Calculated properties

According to r²SCAN+U+rVV10, Cl$_6$CsNiRu (space group P312) has an E(VB) − E(VB−1) in the spin channel of the valence-band maximum of 0.00 eV. According to r²SCAN+rVV10, CdCsGdSe$_3$ (space group Cmcm) has an E(VB) − E(VB−1) in the spin channel of the valence-band maximum of 0.00 eV. At the r²SCAN+U level, FrNiInF6 (space group Imma) shows an E(VB) − E(VB−1) in the spin channel of the valence-band maximum of 0.06 eV. According to r²SCAN+U, 6H hexagonal perovskite Ba$_3$Cr$_2$MoO$_9$ has an E(VB) − E(VB−1) in the spin channel of the valence-band maximum of 0.00 eV. At the r²SCAN+rVV10 level, PaSe$_6$Tl$_8$ (space group R-3) shows an E(VB) − E(VB−1) in the spin channel of the valence-band maximum of 1.11 eV and an energy distance to the opposite-spin VBM of 1.11 eV. At the DFT (r2SCAN) level, F$_4$KPd (space group Cmcm) shows an E(VB) − E(VB−1) in the spin channel of the valence-band maximum of 0.00 eV. According to DFT (r2SCAN), Ba$_3$GdIrO$_6$ (space group R-3c) has an E(VB) − E(VB−1) in the spin channel of the valence-band maximum of 0.00 eV. At the r²SCAN+rVV10 level, Rb3Tl3AgCl8 (space group C2/m) shows an E(VB) − E(VB−1) in the spin channel of the valence-band maximum of 0.00 eV. According to r²SCAN+rVV10, C$_9$H$_4$FeN$_2$O$_4$ (space group P2$_1$/c) has an E(VB) − E(VB−1) in the spin channel of the valence-band maximum of 0.00 eV. At the r²SCAN+rVV10 level, CePmRb$_2$S$_4$ (space group P2/m) shows an E(VB) − E(VB−1) in the spin channel of the valence-band maximum of 1.97 eV and an energy distance to the opposite-spin VBM of 2.00 eV. At the r²SCAN+U level, HfNiO$_6$Tl$_2$ (space group R3) shows an E(VB) − E(VB−1) in the spin channel of the valence-band maximum of 0.07 eV. At the DFT (r2SCAN) level, K4TlPu3O12 (space group Fmmm) shows an E(VB) − E(VB−1) in the spin channel of the valence-band maximum of 0.09 eV. At the r²SCAN+U level, Lu$_2$MgO$_6$W (space group P1) shows an E(VB) − E(VB−1) in the spin channel of the valence-band maximum of 0.02 eV. According to r²SCAN+rVV10, Ce$_3$Rb$_4$S$_8$Y (space group R-3m) has an E(VB) − E(VB−1) in the spin channel of the valence-band maximum of 0.00 eV and an energy distance to the opposite-spin VBM of 0.03 eV. According to r²SCAN+U, CrO$_8$P$_2$SrZn (space group P-1) has an E(VB) − E(VB−1) in the spin channel of the valence-band maximum of 0.91 eV. According to DFT (r2SCAN), AgCa$_3$O$_4$ (space group Cmmm) has an E(VB) − E(VB−1) in the spin channel of the valence-band maximum of 0.15 eV. At the r²SCAN+rVV10 level, Tl2Np3SnS8 (space group R3m) shows an E(VB) − E(VB−1) in the spin channel of the valence-band maximum of 0.20 eV. According to r²SCAN+rVV10, Cs$_2$Li$_2$NpTe$_4$ (space group C2/m) has an E(VB) − E(VB−1) in the spin channel of the valence-band maximum of 0.09 eV. According to DFT (r2SCAN), MgNa$_2$NpS$_4$ (space group P2/m) has an E(VB) − E(VB−1) in the spin channel of the valence-band maximum of 0.06 eV. At the r²SCAN+U level, BaSr2CoO5 (space group I4/mcm) shows an E(VB) − E(VB−1) in the spin channel of the valence-band maximum of 0.00 eV. At the DFT (r2SCAN) level, Cs$_2$K$_2$O$_4$Ru (space group C2/m) shows an E(VB) − E(VB−1) in the spin channel of the valence-band maximum of 0.00 eV. At the r²SCAN+U level, CoF$_7$Y (space group P2$_1$/c) shows an E(VB) − E(VB−1) in the spin channel of the valence-band maximum of 0.00 eV. At the r²SCAN+rVV10 level, Cl$_6$InKPd (space group P312) shows an E(VB) − E(VB−1) in the spin channel of the valence-band maximum of 0.00 eV. According to r²SCAN+U, CoO$_8$S$_2$Tl (space group C2/m) has an E(VB) − E(VB−1) in the spin channel of the valence-band maximum of 0.07 eV.